DFT results

Formula; Space group; Theory; V/N [Å³/atom]
Mg2FeBr6; Fm-3m; DFT (r2SCAN); 27.0